First-principles data

| formula | symmetry | method | cell volume [Å³] | number of atoms in the cell |
|---|---|---|---|---|
| C2CrMo | P-6m2 | HSE06 hybrid DFT | 36.37 | 4 |